First-principles data

orthorhombic Ba1 In4 Ir1 [Pmma, #51] by r2SCAN (remark: without LO-TO splitting) -> ω_max(Γ) 231 1/cm
rhombohedral As8 Se9 [R-3m, #166] by r2SCAN+rVV10 (remark: has imaginary modes; without LO-TO splitting) -> ω_max(Γ) 283 1/cm
orthorhombic perovskite LaInO3 by r2SCAN (remark: without LO-TO splitting) -> ω_max(Γ) 611 1/cm
rhombohedral Cl6 Cu2 Sn1 [R-3, #148] by PET-OMat-S+D3(BJ) (machine-learned potential) (remark: without LO-TO splitting) -> ω_max(Γ) 288 1/cm
TiSn2O6 [P-31m], on the lattice of ZrSn2O6 by r2SCAN (remark: without LO-TO splitting) -> ω_max(Γ) 629 1/cm
Cd2Hg2ZnTe5 [R3m] by PBEsol (remark: without LO-TO splitting) -> ω_max(Γ) 179 1/cm
BaMgZnS3 [Cmcm] by r2SCAN (remark: without LO-TO splitting) -> ω_max(Γ) 348 1/cm
hexagonal Fe1 Sb2 Ta6 [P-62m, #189] by MACE-MPA-0 (machine-learned potential) (remark: without LO-TO splitting) -> ω_max(Γ) 176 1/cm